## SrPdAl₁₁ (C2/m)
r²SCAN results
theoretical band gap E_g: 0.00 eV